ScTaO$_4$ (110)/cubic BN (110) by r2SCAN+rVV10 with HSE06 band edges => valence band step from the substrate to the film -1.91 eV, conduction band step from the substrate to the film -1.91 eV
W$_4$ReSi$_{10}$ in I4/m by r2SCAN meta-GGA => net magnetic moment μ 0.00 Bohr magnetons per atom
YP$_2$ in P2$_1$/c by r2SCAN meta-GGA (remark: metallic, and in good metals electrons carry most of the heat) => bulk/shear modulus ratio 1.44, speed of sound (longitudinal) 6.32 km/s, transverse wave speed c$_T$ 3.80 km/s, mean sound velocity v$_m$ 4.20 km/s, T$_D$ 462 K, minimum lattice thermal conductivity κ$_{min}$ 1.1 W/mK
rock salt gallium(III) nitride in Fm$\bar{3}$m, (110)-plane biaxial strain: -1.5% by HSE06 hybrid DFT => density ρ 7.632 g cm⁻³, avg. NN distance r$_{NN}$ 2.073 angstrom, smallest first-neighbour distance of gallium 2.073 angstrom, longest Ga–X distance (X = first-shell neighbor) 2.096 angstrom, out-of-plane strain ε$_⊥$ for the (110) orientation 0.725 %; vs experiment: unstrained GaN (wurtzite, P63mc): density 6.1 g/cm³ (300 K)
KLaNi$_4$P$_4$ in P4/nmm by r2SCAN meta-GGA => heat of formation -0.80 eV/atom
HfS$_2$ (hafnium disulphide) in R$\bar{3}$m, vacant Hf site (Va$_{\mathrm{Hf}}$), at the chemical potential limit most favorable to the defect by r2SCAN+rVV10 with HSE06 band edges (remark: further charges may be stable) => energy of defect formation with the Fermi level at the gap centre 3.27 eV
Nd2Be2SiO7 in P-421m by r2SCAN meta-GGA => mean Bader basin volume V$_{Bader}$ of Nd 16.0 Å³, mean Bader basin volume V$_{Bader}$ of Be 1.4 Å³, mean Bader basin volume V$_{Bader}$ of Si 2.8 Å³, mean Bader basin volume V$_{Bader}$ of O 14.1 Å³
Sb$_3$O$_2$S$_2$ in C2/m by r2SCAN+rVV10 => average Sb Bader charge 1.44 e, average O Bader charge -1.29 e, average S Bader charge -0.86 e